Crystal	Symmetry	Functional	Electron occupation of the 4s subshell per germanium atom	Occupied Ge 4s band center relative to the valence band maximum [eV]	Electron occupation of the 4p subshell per germanium atom	Occupied Ge 4p band center relative to the valence band maximum [eV]	Electron occupation of the 5d subshell per tungsten atom	Occupied W 5d band center relative to the valence band maximum [eV]
Ge2WF8	P-1	r2SCAN+U+rVV10	1.7	-5.05	0.9	-4.85	3.3	-3.99